1. CoCdPbO4 (Imma): r2SCAN+U energy of formation -1.23 eV/atom
2. NaTe (R3m): M06-2X calculated band gap 3.25 eV
3. GaBa4O(10-1) surface (P21/m): DFT-r2SCAN surface energy 0.33 J/m2
4. Ag16Ca6N (Im-3m), substitutional Hf impurity at the Ca site, 1 of 12 replaced: HSE12s density of states within about 0.4 eV of the Fermi level 0.345 states/eV per atom
5. cesium orthoborate (Cs3BO3) (Pbam): DFT-HSE06 calculated band gap 4.03 eV
6. Ir3TiHf2 (Immm): DFT-r2SCAN energy of formation -1.04 eV/atom
7. P21/m ZrSe3(001) on I-42d CuInS2(110): r2SCAN+rVV10 work of separation 0.359 J/m², shortest distance across 2.92 Å, interface dipole -0.359 eV
8. CuTlF5 (C2/c): DFT-r2SCAN sizes of spin moments (with spin-orbit coupling, Cu) 0.77 μB